Computed values

Crystal & Symmetry & Theory & Result \\
\hline
InAl2PAs2 & I-4m2 & r²SCAN+D3(BJ) & cell volume 281.0 Å³; number of atoms in the cell 12; volume per atom 23.42 Å³ \\
CoGaAl2 & Cmcm & HSE06 & unit cell volume 221.9 Å³; number of formula units Z 4 \\
H$_3$OI & R3m & HSE06+D3 & unit cell volume (hexagonal axes) 260.5 Å³; number of atoms in the cell 15; volume per atom 17.37 Å³ \\
Rh$_3$Ta & I4/mmm & r²SCAN & cell volume V (16 atoms) 231.6 Å³; volume per atom 14.48 Å³ \\
ZnCu$_3$O$_4$ & P4$_2$/mmc & r²SCAN & cell volume (16 atoms) 176.5 Å³ \\
CdAgCuSiS$_2$Te$_2$ & C2 & PBEsol & unit-cell volume 386.1 Å³; number of atoms in the cell 16 \\
Co$_3$LuB$_2$ & P6/mmm & PBE+D3 & unit cell volume (Z = 1) 62.10 Å³ \\
Ta2N & P-31m & PBE & cell volume (Z = 3) 121.4 Å³ \\
V$_2$La$_2$O$_9$ & C2/m & PBE & conventional cell volume (26 atoms) 354.5 Å³ \\
hexagonal Mn3Sn & P63/mmc & HSEsol & unit cell volume (Z = 2) 141.2 Å³; volume per atom 17.65 Å³ \\
Mo$_2$WTa & Cmm2 & SevenNet-0 (machine-learned potential) & cell volume (8 atoms) 132.1 Å³; volume per atom 16.52 Å³ \\
NiCo$_5$Nb$_2$Ti$_2$ & P4/mmm & PBE & cell volume V 132.4 Å³; number of formula units Z 1 \\
GaTi3N4 & Pm-3m & r²SCAN & cell volume (Z = 1) 76.56 Å³ \\
Li27Cr4N16 & Cm & r²SCAN & conventional cell volume 880.8 Å³; number of atoms in the cell 94 \\
Sr$_3$BaSeTe$_3$ & Amm2 & r²SCAN & volume of the conventional unit cell 600.8 Å³; number of formula units Z 2 \\
Y7HgMn8Te8O48 & P1 & r²SCAN+U & conventional cell volume 895.7 Å³; number of formula units Z 1; volume per atom 12.44 Å³ \\
Sc$_2$PaCsAs$_2$Te$_2$ & R-3m & r²SCAN & cell volume (hexagonal axes, Z = 3) 687.1 Å³; volume per atom 28.63 Å³ \\
thallium bismuth sulfide & R-3m & r²SCANh & conventional cell volume (hexagonal axes) 326.7 Å³; number of atoms in the cell 12; volume per atom 27.22 Å³ \\
TiTaSi4 & Pm & LDA & volume of the conventional unit cell (Z = 1) 84.33 Å³ \\
Sc7Se8 & Fm-3m & r²SCAN & conventional cell volume 1286 Å³; number of atoms in the cell 60 \\
Ag$_2$MgSiS$_4$ & P-42m & AM05 & unit cell volume 171.7 Å³; number of atoms in the cell 8 \\
GaAlNAs & R3m & HISS & volume of the unit cell (hexagonal axes, 24 atoms) 385.1 Å³ \\
InTh$_3$C$_2$ & P6$_3$/mmc & r²SCAN & cell volume 283.7 Å³; number of atoms in the cell 12 \\
Sn$_{12}$Pd$_4$La & Im-3 & PBEsol & volume of the unit cell 823.5 Å³; number of formula units Z 2 \\
Cs2SrSnI6 & Fm-3m & r²SCAN+rVV10 & volume of the unit cell (Z = 4) 1981 Å³; volume per atom 49.52 Å³ \\
NbWSi4 & Cmmm & MACE-MPA-0 (machine-learned potential) & cell volume V (12 atoms) 166.7 Å³ \\
ScSr$_2$O$_3$F & P4/nmm & SevenNet-l3i5 (machine-learned potential) & unit-cell volume (Z = 2) 217.8 Å³; volume per atom 15.56 Å³ \\
PbOsTaLi & F-43m & PBEsol & unit cell volume 258.7 Å³; number of atoms in the cell 16 \\
Ir$_3$Pa & Pm-3m & r²SCAN & unit-cell volume (Z = 1) 67.08 Å³ \\
V$_2$Al$_6$ScBe$_2$RbO$_{18}$ & R-3m & r²SCAN & unit cell volume (hexagonal axes, Z = 3) 996.3 Å³; volume per atom 11.07 Å³ \\
ScSbS$_3$ & P2$_1$/m & PET-OMat-S+D3(BJ) (machine-learned potential) & unit cell volume 225.4 Å³; number of formula units Z 2 \\
ThBiNSe$_2$ & P4/nmm & HSE06 & conventional cell volume (10 atoms) 249.8 Å³ \\